Ag2SrSiSe4 (space group I222) was studied in r2SCAN+rVV10, where its net magnetic moment equals 0.00 μB per formula unit. Within r2SCAN+rVV10, PdNa2Te2 (space group Immm) is found to have a net magnetic moment of 0.00 μB per formula unit. Ni4SiB (space group P21/m) was studied in r2SCAN meta-GGA, where its net magnetic moment equals 0.00 μB per formula unit. NaYSi2O8H4 (space group C2) was studied in r2SCAN+rVV10, where its net magnetic moment equals 0.00 μB per formula unit. Within r2SCAN+D4, P4S3I2 (space group R3m) is found to have a net magnetic moment of 0.00 μB per formula unit. Ti7VO8(SO4)8 (space group P1) was studied in r2SCAN meta-GGA (remark: the magnetic order is undecided), where its net magnetic moment equals 1.00 μB per formula unit. Within r2SCAN+rVV10, Sc7As2Te2 (space group Imm2) is found to have a net magnetic moment of 0.00 μB per formula unit. Within HSE06 hybrid DFT, SiTeCl2 (space group Cmcm) is found to have a net magnetic moment of 0.00 μB per formula unit. Within r2SCAN+U+rVV10, FeCO5 (space group P1) is found to have a net magnetic moment of 0.00 μB per formula unit. Within HSE06 hybrid DFT, Al4Ga2O9 (space group P-3c1) is found to have a net magnetic moment of 0.00 μB per formula unit. Within B3LYP, Bi2MnSr (space group I-4m2) is found to have a net magnetic moment of 0.00 μB per formula unit. Within LAK, Fe2CdO4 spinel ferrite (remark: not the ground state) is found to have a net magnetic moment of 10.00 μB per formula unit. Within r2SCAN+rVV10, PbRa2F6 (space group I4/mmm) is found to have a net magnetic moment of 0.00 μB per formula unit. WVSc (space group Imma) was studied in DFT-LDA, where its net magnetic moment equals 0.00 μB per formula unit. Within DFT (PBEsol), VZr3N (space group Cmcm) (remark: another spin order may be lower) is found to have a net magnetic moment of 2.22 μB per formula unit. Within r2SCAN meta-GGA, YSbS (space group P4/nmm) is found to have a net magnetic moment of 0.00 μB per formula unit. Within DFT (PBEsol), Ni3Co3FeMn (space group R-3m) (remark: another spin order may be lower) is found to have a net magnetic moment of 11.18 μB per formula unit. triclinic WCuO4 (space group P-1) was studied in r2SCAN meta-GGA, where its net magnetic moment equals 0.00 μB per formula unit. Cu3As (space group I4/mmm) was studied in r2SCAN meta-GGA, where its net magnetic moment equals 0.00 μB per formula unit. CdZr3O (space group Cmcm) was studied in r2SCAN meta-GGA, where its net magnetic moment equals 0.00 μB per formula unit. TmPt2 (space group Fd-3m) was studied in r2SCAN+D4 (remark: 4f moments left out), where its net magnetic moment equals 0.00 μB per formula unit. Within r2SCAN meta-GGA, ErLaO3 (space group P3m1) (remark: 4f moments left out) is found to have a net magnetic moment of 0.00 μB per formula unit. Within HSEsol, Pb8Li6NaCl24 (space group C2) is found to have a net magnetic moment of 0.00 μB per formula unit. Within r2SCAN meta-GGA, VMnInF6 (space group P312) (remark: another spin order may be lower) is found to have a net magnetic moment of 7.00 μB per formula unit. ZnCoCr3AlSe8 (space group R3m) was studied in DFT (PBEsol) (remark: not the ground state), where its net magnetic moment equals 11.41 μB per formula unit. GaCa4N (space group Cmcm) was studied in r2SCAN+rVV10, where its net magnetic moment equals 0.23 μB per formula unit. Pt14VMg (space group P4/mmm) was studied in r2SCAN meta-GGA, where its net magnetic moment equals 0.00 μB per formula unit. Within TASK, Ni5MnP (space group P4/mmm) is found to have a net magnetic moment of 4.51 μB per formula unit. Zr2Mn2CGe2 (space group I4/mmm) was studied in HSE03 (remark: other calculations of this phase find no net moment), where its net magnetic moment equals 7.43 μB per formula unit. orthorhombic AlSmO3 was studied in r2SCAN meta-GGA (remark: 4f moments left out), where its net magnetic moment equals 0.00 μB per formula unit. Within r2SCAN+rVV10, TiNiBa2O6 (space group R-3m) is found to have a net magnetic moment of 0.00 μB per formula unit. Fe3N2 (space group Pnma) was studied in AM05, where its net magnetic moment equals 6.62 μB per formula unit.